Simulation summary

SnAl₅Ni₆ (No. 65)
functional: MACE-MPA-0 (machine-learned potential)
conventional cell volume: 302.9 Å³
number of atoms in the cell: 24

WTaTe4 (Cmm2)
functional: rev-vdW-DF2
conventional cell volume (Z = 2): 317.2 Å³
volume per atom: 26.43 Å³